Computed values

## Mg5In3 (Fmmm, #69)
r²SCAN results
energy above hull: 10 meV/atom
cohesive energy: 2.09 eV/atom
states at Fermi level: 0.35 per eV per atom
unenhanced Sommerfeld coefficient: 6.64 mJ/(mol K²)
density: 4.29 g/cm³

## Ba11P10 (I4/mmm, #139)
r²SCAN+rVV10 results
energy above hull: 62 meV/atom
cohesive energy: 4.06 eV/atom
states at Fermi level: 0.35 per eV per atom
unenhanced Sommerfeld coefficient: 17.6 mJ/(mol K²)
density: 4.67 g/cm³

## NbBi2 (C2/m, #12)
r²SCAN+rVV10 results
energy above hull: 44 meV/atom
cohesive energy: 3.95 eV/atom
states at Fermi level: 0.18 per eV per atom
unenhanced Sommerfeld coefficient: 1.29 mJ/(mol K²)
density: 11.29 g/cm³
formation energy with spin-orbit coupling: 0.043 eV/atom

## TiNiSi-type TiPtGe
PBEsol+DMFT results
electronic heat capacity coefficient γ: 1.074 mJ/(mol K²)

## Y3HfGa12 (P4/mmm, #123)
r²SCAN results
energy above hull: 48 meV/atom
cohesive energy: 3.80 eV/atom
states at Fermi level: 0.36 per eV per atom
unenhanced Sommerfeld coefficient: 13.6 mJ/(mol K²)
density: 7.18 g/cm³
formation energy with spin-orbit coupling: -0.496 eV/atom

## Cr5MnIr6 (Immm, #71)
r²SCAN results
cohesive energy: 5.57 eV/atom
states at Fermi level: 1.14 per eV per atom
unenhanced Sommerfeld coefficient: 32.3 mJ/(mol K²)
density: 14.93 g/cm³
formation energy with spin-orbit coupling: -0.287 eV/atom

## Sr3Al2P4 (C2/c, #15)
r²SCAN results
vibrational entropy (50 K): 25.2 J/(mol K)
vibrational entropy (100 K): 83.7 J/(mol K)
vibrational entropy (200 K): 189.0 J/(mol K)
vibrational entropy (298 K): 266.4 J/(mol K)
vibrational entropy (600 K): 414.9 J/(mol K)
vibrational entropy (1000 K): 527.4 J/(mol K)

## AgZnSb (Aem2, #39)
r²SCAN results
energy above hull: 76 meV/atom
cohesive energy: 2.29 eV/atom
states at Fermi level: 0.05 per eV per atom
unenhanced Sommerfeld coefficient: 0.39 mJ/(mol K²)
density: 7.05 g/cm³
formation energy with spin-orbit coupling: 0.010 eV/atom

## ZrPd2In2 (Pmmn, #59)
r²SCAN results
energy above hull: 43 meV/atom
cohesive energy: 4.35 eV/atom
states at Fermi level: 0.41 per eV per atom
unenhanced Sommerfeld coefficient: 4.80 mJ/(mol K²)
density: 8.76 g/cm³

## Pb3S2Se (P-3m1, #164)
PET-OMAD-S (machine-learned potential) results
entropy at 298.15 K: 292.02 J/(mol K)

## SrCu6Zn6 (Immm, #71)
r²SCAN results
energy above hull: 47 meV/atom
cohesive energy: 2.73 eV/atom
states at Fermi level: 0.33 per eV per atom
unenhanced Sommerfeld coefficient: 10.0 mJ/(mol K²)
density: 7.59 g/cm³

## Zr2RuPtSb2 (I-42d, #122)
r²SCAN results
isochoric heat capacity (50 K): 40.8 J/(mol K)
isochoric heat capacity (100 K): 97.2 J/(mol K)
isochoric heat capacity (200 K): 133.2 J/(mol K)
isochoric heat capacity (298 K): 141.6 J/(mol K)
isochoric heat capacity (600 K): 147.6 J/(mol K)
isochoric heat capacity (1000 K): 148.8 J/(mol K)